{"compound": "Sc6Ge2SbS3", "space_group": "C2/m", "method": "r2SCAN", "energy above the convex hull [meV per atom]": 48, "cohesive energy [eV per atom]": 5.14, "density of states at the Fermi level [per eV per atom]": 0.23, "bare electronic specific heat coefficient γ [mJ/(mol K²)]": 6.4, "ρ [g/cm3]": 4.33, "ΔH_f (incl. SOC) [eV per atom]": -1.534}